We ran r2SCAN on CaPo₆Te₂ (P4/nmm, No. 129) and found that its mass density is 7.92 g/cm^3, its formation energy with respect to competing phases is 58 meV/atom, its cohesive energy Ec is 2.57 eV per atom and its electronic DOS g(EF) is 0.32 per eV per atom.
We ran r2SCAN on LaPdGa (I41md) and found that its mass density is 7.44 g/cm^3 and its electronic DOS g(EF) is 0.72 per eV per atom.
We ran r2SCAN on Cs2NaOsO6 (Fmm2) and found that its mass density is 5.62 g/cm^3 and its cohesive energy Ec is 4.17 eV per atom.
When BRu₂Zn (Amm2, No. 38) is calculated with r2SCAN, the mass density is 9.84 g/cm^3, the formation energy with respect to competing phases is 80 meV/atom, the cohesive energy Ec is 5.22 eV per atom and the electronic DOS g(EF) is 0.43 per eV per atom.